Simulation summary

r²SCAN predicts that SnSc (Cmcm) has a mean interband ε″ (800–2500 nm) of 20. r²SCAN gives CuHfGe2 (P4/nmm) a mean interband ε″ (800–2500 nm) of 31. r²SCAN gives Sn2RhBa2 (C2/m) a mean interband ε″ (800–2500 nm) of 22. r²SCAN predicts that TiTaW6 (P4/mmm) has a mean interband ε″ (800–2500 nm) of 31. r²SCAN gives Au7MgBa2 (P-4m2) a mean interband ε″ (800–2500 nm) of 31. r²SCAN gives CoNbTi (Cmcm) a mean interband ε″ (800–2500 nm) of 38. r²SCAN predicts that AlTi3 (P63/mmc) has a mean interband ε″ (800–2500 nm) of 46. r²SCAN gives Ta3Mo2Pd (P4/mmm) a mean interband ε″ (800–2500 nm) of 41. r²SCAN gives InCu2Zr2 (P4/mbm) a mean interband ε″ (800–2500 nm) of 32. r²SCAN gives Zr3PdPt2In3 (P-62m) a mean interband ε″ (800–2500 nm) of 24. r²SCAN predicts that SnInZn2Ba (P4/nmm) has a mean interband ε″ (800–2500 nm) of 18. r2SCAN+rVV10 gives PtY4Te2Se (P2/m) a mean interband ε″ (800–2500 nm) of 16. r²SCAN gives GaMoZr2 (P4/mmm) a mean interband ε″ (800–2500 nm) of 32. r²SCAN gives InTaRu2 (P4/mmm) a mean interband ε″ (800–2500 nm) of 18. r²SCAN predicts that IrRuCa2Ge2 (Ibam) has a mean interband ε″ (800–2500 nm) of 14. r²SCAN predicts that PtRhNiZr (Pmmm) has a mean interband ε″ (800–2500 nm) of 20. r²SCAN gives GaCoPt2 (I4/mmm) a mean interband ε″ (800–2500 nm) of 20. r²SCAN predicts that RuZrSi (P-62m) has a mean interband ε″ (800–2500 nm) of 21. r²SCAN predicts that NiY2P (Amm2) has a mean interband ε″ (800–2500 nm) of 19. r²SCAN predicts that Ga4Zn4Y3 (Immm) has a mean interband ε″ (800–2500 nm) of 29. r²SCAN predicts that Au3Pt2La (Imm2) has a mean interband ε″ (800–2500 nm) of 31. r2SCAN+rVV10 predicts that Bi4Sr3 (Cmcm) has a mean interband ε″ (800–2500 nm) of 17. r²SCAN predicts that Ag2SrSi2 (I4/mmm) has a mean interband ε″ (800–2500 nm) of 13. r²SCAN gives AcMgTlH (P4/nmm) a mean interband ε″ (800–2500 nm) of 18.